DFT results

r2SCAN+rVV10, for the best-conducting or the mean polarisation predicts that LaSr2O3 (P-3m1) has a photon energy for an interband contribution of 1 to the imaginary permittivity (light polarized along the best-conducting direction or polarization-averaged) of 0.88 eV and an Epl of the lowest plasmon mode (best-conducting or average polarization) of 2.10 eV.